Computed values

When Zr<sub>5</sub>ScSn<sub>2</sub> (space group I4/mmm, #139) is calculated with r²SCAN, the unit-cell volume is 356.5 Å³ and the number of atoms in the cell is 16.
We ran r²SCAN on TiCu4 (space group I4/m) and found that its unit-cell volume (Z = 2) is 123.2 Å³.
When Hf<sub>4</sub>Zr<sub>2</sub>SiGeO<sub>16</sub> (space group P-4m2, #115) is calculated with r²SCAN, the unit-cell volume is 291.9 Å³ and the number of formula units Z is 1.
When Mg<sub>2</sub>Zr<sub>2</sub>PdPt<sub>3</sub> (space group Imm2, #44) is calculated with r²SCAN, the unit-cell volume is 570.8 Å³ and the number of atoms in the cell is 32.
We ran GFN1-xTB (tight binding) on NbMo3Se7Te (space group P3m1) and found that its unit-cell volume (12 atoms) is 231.1 Å³ and its volume per atom is 19.26 Å³.
We ran PET-OMat-S (machine-learned potential) on theta-Al<sub>2</sub>Cu and found that its unit-cell volume is 178.5 Å³ and its number of formula units Z is 4.
We ran r2SCAN+rVV10 on NaNO3 (space group Pnma) and found that its unit-cell volume (20 atoms) is 230.2 Å³.
When Ca<sub>4</sub>La<sub>2</sub>AlInO<sub>2</sub> (space group I4/mmm, #139) is calculated with HSE, the unit-cell volume is 480.3 Å³, the number of atoms in the cell is 20 and the volume per atom is 24.02 Å³.
We ran r2SCANh on GaIn<sub>3</sub>P<sub>3</sub>Sb (space group Cm, #8) and found that its unit-cell volume is 419.2 Å³ and its number of formula units Z is 2.
We ran GGA-PBE on ZrWN<sub>2</sub> (space group P-6m2, #187) and found that its unit-cell volume (4 atoms) is 44.98 Å³.
We ran r²SCAN on Mn<sub>3</sub>Ge<sub>2</sub>Sb (space group Cmcm, #63) and found that its unit-cell volume (24 atoms) is 429.1 Å³.
We ran r²SCAN on SrYbGa<sub>4</sub> (space group P6/mmm, #191) and found that its unit-cell volume is 140.8 Å³, its number of formula units Z is 1 and its volume per atom is 23.47 Å³.
When Mg2CdZnO4 (space group R3m) is calculated with r²SCAN, the unit-cell volume (hexagonal axes) is 247.6 Å³ and the number of formula units Z is 3.
When CTe<sub>2</sub> (space group P4<sub>2</sub>/mnm, #136) is calculated with HSE06+D3, the unit-cell volume is 242.1 Å³ and the number of atoms in the cell is 6.
We ran GGA-PBEsol on La<sub>2</sub>Au<sub>4</sub>ZnGe (space group R-3m, #166) and found that its unit-cell volume (hexagonal axes) is 512.4 Å³ and its number of atoms in the cell is 24.
We ran r2SCAN+rVV10 on ScSbS<sub>3</sub> (space group Pnma, #62) and found that its unit-cell volume is 459.2 Å³ and its number of atoms in the cell is 20.
We ran MACE-MPA-0+D3(BJ) (machine-learned potential) on BaAg2SiS3Se (space group Cmm2) and found that its unit-cell volume is 733.9 Å³, its number of formula units Z is 4 and its volume per atom is 22.94 Å³.
When Y<sub>3</sub>PSe<sub>2</sub> (space group P-3m1, #164) is calculated with PET-OMat-S (machine-learned potential), the unit-cell volume is 141.7 Å³ and the number of atoms in the cell is 6.
When Nd<sub>2</sub>Os<sub>2</sub>Ga (space group Immm, #71) is calculated with r²SCAN, the unit-cell volume is 219.6 Å³, the number of atoms in the cell is 10 and the volume per atom is 21.96 Å³.
When SmCo2Ge2 (space group I4/mmm, #139) is calculated with MACE-MPA-0 (machine-learned potential), the unit-cell volume (10 atoms) is 163.3 Å³.
We ran PET-OMat-S (machine-learned potential) on CoAu<sub>2</sub>Sn<sub>2</sub> (space group P3m1, #156) (remark: doubtful: it relaxed to a cell whose proportions differ from the given one's by over 8%) and found that its unit-cell volume is 101.7 Å³ and its number of formula units Z is 1.
When NaTl-type LiCd (space group Fd-3m, #227) is calculated with GGA-PBE, the unit-cell volume is 306.0 Å³ and the number of formula units Z is 8.
When Cu<sub>2</sub>RhSe<sub>4</sub> (space group P2/m, #10) is calculated with PET-OMat-S (machine-learned potential), the unit-cell volume is 136.6 Å³, the number of atoms in the cell is 7 and the volume per atom is 19.51 Å³.
We ran r2SCAN+rVV10 on KNaSr<sub>2</sub>Ru<sub>6</sub>As<sub>6</sub> (space group P4mm, #99) and found that its unit-cell volume is 323.7 Å³ and its number of formula units Z is 1.
When Hf3SiO8 (space group C2/m) is calculated with SevenNet-0 (machine-learned potential), the unit-cell volume (Z = 2) is 275.2 Å³.
We ran GGA-PBEsol on BaSr<sub>2</sub>S<sub>3</sub> (space group C2/c, #15) and found that its unit-cell volume (Z = 4) is 680.0 Å³.
When Ti<sub>4</sub>ZrFe<sub>5</sub> (space group P4/mmm, #123) is calculated with DFT-LDA, the unit-cell volume (10 atoms) is 125.7 Å³.
When SrY11Zn2S10 (space group C2/m) is calculated with r²SCAN, the unit-cell volume (144 atoms) is 3204 Å³.
We ran r²SCAN on CdHgTe<sub>2</sub> (space group P-4m2, #115) and found that its unit-cell volume is 141.6 Å³, its number of formula units Z is 1 and its volume per atom is 35.41 Å³.
When LaAgO2 (space group R-3m) is calculated with DFT-LDA, the unit-cell volume (hexagonal axes, 12 atoms) is 224.6 Å³.
When Mg<sub>2</sub>PdO<sub>4</sub> (space group Imma, #74) is calculated with GGA-PBE, the unit-cell volume (Z = 4) is 315.3 Å³ and the volume per atom is 11.26 Å³.
We ran r2SCAN+rVV10 on Hg<sub>3</sub>In<sub>6</sub>P<sub>5</sub>S<sub>4</sub> (space group I-4m2, #119) and found that its unit-cell volume is 935.3 Å³ and its number of formula units Z is 2.